Calculated properties

r2SCAN gives Ir2Cu (P-3m1) a copper electric field gradient (V_zz) of -2.32 ×10²¹ V/m², an asymmetry parameter of the electric field gradient at Cu of 0.00, a magnitude of the Cu quadrupole coupling constant of 12.3 MHz and a highest nuclear quadrupole resonance frequency of copper of 6.17 MHz.

r2SCAN predicts that MgHfPt4Zn2 (P4/mmm) has a magnesium electric field gradient (V_zz) of 0.43 ×10²¹ V/m², an asymmetry parameter of the electric field gradient at Mg of 0.00, a magnitude of the Mg quadrupole coupling constant of 2.05 MHz, a highest nuclear quadrupole resonance frequency of magnesium of 0.614 MHz and an asymmetry parameter of the electric field gradient at Hf of 0.00.

r2SCAN gives Cu6ZnAl2 (C2/c) a zinc electric field gradient (V_zz) of -1.16 ×10²¹ V/m², an asymmetry parameter of the electric field gradient at Zn of 0.43, a magnitude of the Zn quadrupole coupling constant of 3.41 MHz, a highest nuclear quadrupole resonance frequency of zinc of 0.990 MHz, an aluminum electric field gradient (V_zz) of -0.45 ×10²¹ V/m² and an asymmetry parameter of the electric field gradient at Al of 0.32.

r2SCAN predicts that Sc4MgCu3 (Pmmm) has a magnesium electric field gradient (V_zz) of -0.74 ×10²¹ V/m², an asymmetry parameter of the electric field gradient at Mg of 0.56, a magnitude of the Mg quadrupole coupling constant of 3.58 MHz and a highest nuclear quadrupole resonance frequency of magnesium of 1.02 MHz.

r2SCAN+rVV10 gives Bi3OTe3 (P63/m) a bismuth electric field gradient (V_zz) of -57.0 ×10²¹ V/m², an asymmetry parameter of the electric field gradient at Bi of 0.70, a magnitude of the Bi quadrupole coupling constant of 582 MHz, a highest nuclear quadrupole resonance frequency of bismuth of 93.0 MHz, an oxygen electric field gradient (V_zz) of -9.30 ×10²¹ V/m² and an asymmetry parameter of the electric field gradient at O of 0.00.

r2SCAN gives VNiP (P-62m) a vanadium electric field gradient (V_zz) of -3.38 ×10²¹ V/m², an asymmetry parameter of the electric field gradient at V of 0.12, a magnitude of the V quadrupole coupling constant of 4.26 MHz, a highest nuclear quadrupole resonance frequency of vanadium of 0.911 MHz, a nickel electric field gradient (V_zz) of 1.29 ×10²¹ V/m² and an asymmetry parameter of the electric field gradient at Ni of 0.45.

r2SCAN predicts that MgHfZr2C (P4/mmm) has a magnesium electric field gradient (V_zz) of -0.10 ×10²¹ V/m², an asymmetry parameter of the electric field gradient at Mg of 0.00, a magnitude of the Mg quadrupole coupling constant of 0.466 MHz, a highest nuclear quadrupole resonance frequency of magnesium of 0.140 MHz, a hafnium electric field gradient (V_zz) of -56.1 ×10²¹ V/m² and an asymmetry parameter of the electric field gradient at Hf of 0.00.

r2SCAN+rVV10 predicts that Rb2Mn3S4 (Ibam) has a rubidium electric field gradient (V_zz) of 1.66 ×10²¹ V/m², an asymmetry parameter of the electric field gradient at Rb of 0.73, a magnitude of the Rb quadrupole coupling constant of 5.36 MHz, a highest nuclear quadrupole resonance frequency of rubidium of 2.91 MHz, a sulfur electric field gradient (V_zz) of -2.59 ×10²¹ V/m² and an asymmetry parameter of the electric field gradient at S of 0.28.